DFT results

- Suzuki-type Li6MgBr8 (Fm-3m): DFT-HSE06 calculated band gap 5.96 eV
- BiNdBa2O6 (C2/m): r2SCANh (remark: 4f levels left out) calculated band gap 3.50 eV